Within DFT-r2SCAN, rhombohedral Ge₂Nb₂Ru₃ (#160) is found to have a Nb-projected mean phonon frequency of 193 cm⁻¹, a Ru-projected mean phonon frequency of 190 cm⁻¹ and a Ge-projected mean phonon frequency of 180 cm⁻¹.
Within DFT-r2SCAN, MgPa4O10 (I4/m) is found to have an average phonon frequency ⟨ω⟩ of 288 cm⁻¹, a Θ_D from the first moment of the phonon DOS of 553 K, a widest phononic band gap of 0 cm⁻¹, a ZPE of 53.6 meV per atom and a specific heat capacity at constant volume c_V (T = 298 K) of 0.281 J g⁻¹ K⁻¹.
Within DFT-r2SCAN, full-Heusler Fe2TiGe (Fm-3m) is found to have a Fe-projected mean phonon frequency of 257 cm⁻¹, a Ti-projected mean phonon frequency of 280 cm⁻¹ and a Ge-projected mean phonon frequency of 212 cm⁻¹.
Within r²SCAN+rVV10, orthorhombic La₂OTe₂ (#72) is found to have a La-projected mean phonon frequency of 110 cm⁻¹, an O-projected mean phonon frequency of 318 cm⁻¹ and a Te-projected mean phonon frequency of 95 cm⁻¹.
C15 Cr₂Ta was studied in DFT-r2SCAN, where its Ta-projected mean phonon frequency equals 131 cm⁻¹ and its Cr-projected mean phonon frequency equals 251 cm⁻¹.
Within r²SCAN+U, DyNi(SO4)(OH)3 (Pnma) is found to have a Dy-projected mean phonon frequency of 122 cm⁻¹, a Ni-projected mean phonon frequency of 231 cm⁻¹, a H-projected mean phonon frequency of 1708 cm⁻¹, a S-projected mean phonon frequency of 687 cm⁻¹ and an O-projected mean phonon frequency of 487 cm⁻¹.
rhombohedral AsCuGeSe (#160) was studied in DFT-r2SCAN, where its average phonon frequency ⟨ω⟩ equals 163 cm⁻¹, its Θ_D from the first moment of the phonon DOS equals 313 K, its widest phononic band gap equals 19 cm⁻¹, its ZPE equals 30.3 meV per atom and its specific heat capacity at constant volume c_V (T = 298 K) equals 0.324 J g⁻¹ K⁻¹.
orthorhombic Fe₃Ni₄ (#71) was studied in DFT-r2SCAN, where its Fe-projected mean phonon frequency equals 209 cm⁻¹ and its Ni-projected mean phonon frequency equals 199 cm⁻¹.